Computed values

## BaNiSn (space group Pnma)
r²SCAN results
density of states at the Fermi level with spin-orbit coupling: 0.68 per eV per atom

## CuTe2 (space group Pnnm)
GGA-PBEsol results
mean density of states in a window of roughly ±0.2 eV centred on EF: 0.567 states/eV per atom
intraband plasma frequency ωp (isotropic average): 4.743 eV
ρ0λ averaged over transport directions: 14.33 10⁻¹⁶ Ω m²